ordered Hg0.75Cd0.25S (I-42m), S_Cd; r²SCAN+rVV10 with HSE06 band edges (remark: further charges may be stable); ZPL for capture of a valence-band hole (initial charge state 0) 0.62 eV; dFC (hole capture, initial charge state 0) 0.47 eV; mean energy of the phonons coupled to hole capture by a centre of charge 0 16 meV; classical NMP hole-capture barrier (initial charge state 0) 0.01 eV
MoFeIr2 (P4/mmm); DFT-r2SCAN; frequency of the lowest Γ-point optical mode (negative values denote imaginary frequencies) 94.49 cm⁻¹
HfTi4Nb2 (R-3m); DFT-r2SCAN; net spin moment 0.00 μ_B/atom
ordered Hg0.5Zn0.5S(100) (P-4m2), top layer ZnS, then HgS, from the bulk band edges; DFT-r2SCAN; surface ionization potential (IP) 5.77 eV
ReCoGe (P63/mmc); DFT-HSE06; V/N 12.6 Å³ per atom
Sr2LaMg2In2 (R-3m); DFT-r2SCAN; calculated band gap 0.00 eV
La2Ni2ZnGa3 (Cmmm); DFT-r2SCAN; stiffness matrix element C11 162 GPa; stiffness matrix element C12 55.2 GPa; stiffness matrix element C13 45.3 GPa; stiffness matrix element C22 175 GPa; stiffness matrix element C23 59.9 GPa; stiffness matrix element C33 141 GPa
HgGa4P4Se (R3m); DFT-r2SCAN; distance to the convex hull 29 meV per atom; cohesive energy Ec 3.23 eV per atom; ρ_calc 5.23 g/cm3; formation energy with SOC -0.451 eV per atom